Simulation summary

PBEsol run on K2CaH4 (I4/mmm) finished: electron effective mass m* = 0.92 m0
r2SCAN run on TiTa4Mo (C2/m), uniaxial ε_[100] = +1.5%, ε_⊥ = 0 finished: lowest optical-branch frequency at the BZ center (negative for an imaginary mode) = 99.65 1/cm